Formula	Space group	System	Method	Result
orthorhombic RuIrO4	Cmmm	uniaxial strain ε = +2% along [010]	PBEsol+DMFT	coefficient of the T-linear term in the electronic heat capacity 12.768 mJ/(mol K²)
monoclinic Y6Bi3Sb2Te	C2/m	-	r2SCAN+rVV10	hull distance 5 meV atom⁻¹; cohesive energy 4.81 eV/atom; density of states at the Fermi level 0.19 per eV per atom; bare Sommerfeld coefficient 5.4 mJ/(mol K²); ρ_calc 7.00 g/cm³; formation energy per atom including spin-orbit coupling -1.313 eV/atom